According to r2SCAN, hexagonal CeCuPb (P6_3/mmc) has a net magnetic moment μ of 0.0 μB per atom.

At the r2SCAN level, orthorhombic La2PtGa (Amm2) shows a net magnetic moment μ of 0.0 μB per atom.

At the r2SCAN+rVV10 level, orthorhombic indium vanadate shows a net magnetic moment μ of 0.0 μB per atom.

At the r2SCAN level, Mo6Cr7 (R-3m) shows a net magnetic moment μ of 0.0 μB per atom.

According to TASK, tetragonal ZnCoTe2 (P-4m2) has a net magnetic moment μ of 0.0 μB per atom.

At the r2SCAN level, FeCo6Pt12 (R-3) shows a net magnetic moment μ of 1.0 μB per atom.

According to r2SCAN, triclinic Sr6La4Zn3Ru2O20 (P1) has a net magnetic moment μ of 0.0 μB per atom.

According to r2SCAN+U, triclinic Ni2Rh2O5 (P1) has a net magnetic moment μ of 0.1 μB per atom.

According to r2SCAN, monoclinic CuCo2Cr6Se12 (C2/m) has a net magnetic moment μ of 0.0 μB per atom.

According to r2SCAN+rVV10, monoclinic Li2SrBr4 (C2/m) has a net magnetic moment μ of 0.0 μB per atom.

At the PBE0 level, orthorhombic SrZn2O3 (Immm) shows a net magnetic moment μ of 0.0 μB per atom.

According to r2SCAN, tetragonal Ba2CuWO6 (I4/mmm) has a net magnetic moment μ of 0.0 μB per atom.

At the MS1 level, tetragonal manganese copper nitride (Mn3CuN) (P-4m2) (using the Mn3GaN cell parameters) shows a net magnetic moment μ of 0.0 μB per atom.

According to r2SCAN, tetragonal titanium tritelluride (TiTe3) (P4/mmm) has a net magnetic moment μ of 0.5 μB per atom.

At the r2SCANh level, cubic MgMo2O4 (Fd-3m) shows a net magnetic moment μ of 0.0 μB per atom.

At the r2SCAN level, tetragonal La2Ni3RhAs4 (P-4m2) shows a net magnetic moment μ of 0.1 μB per atom.